GeHfO5Sr [C2/c], at 600 K
functional: r2SCAN
frequency ω at which the normalized cumulative κ_L reaches 50%: 80 cm-1
frequency ω at which the normalized cumulative κ_L reaches 90%: 584 cm-1

CaCu2O4 [I41/a], at 300 K
functional: r2SCAN
frequency ω at which the normalized cumulative κ_L reaches 50%: 78 cm-1
frequency ω at which the normalized cumulative κ_L reaches 90%: 173 cm-1

AlGeSe [R-3m], at 300 K
functional: r²SCAN+rVV10
frequency ω at which the normalized cumulative κ_L reaches 50%: 55 cm-1
frequency ω at which the normalized cumulative κ_L reaches 90%: 119 cm-1

Al3FeO8Sr2 [P21], at 600 K
functional: r²SCAN+U
frequency ω at which the normalized cumulative κ_L reaches 50%: 45 cm-1
frequency ω at which the normalized cumulative κ_L reaches 90%: 296 cm-1